Computed values

compound  symmetry  functional  strongest infrared line wavenumber [cm-1]  highest infrared intensity among the vibrational modes [km/mol]  summed IR intensity ΣI_IR [km/mol]  highest infrared-active longitudinal optical mode frequency [cm-1]
Mg7Mn5O12  P3m1  r²SCAN+U and HSE06  318  3749  15408  691
RbTmO2  R-3m  r²SCAN  243  1833  2444  509
Rb₃H₆TeO₆Cl₃  R3̄c, no. 167  r²SCAN  3411  6071  13135  3440
YZrO3  C2  r²SCAN  318  582  5756  631
BaSrSiS₄  P2₁/m, no. 11  r²SCAN+rVV10 and r²SCAN  528  560  2486  575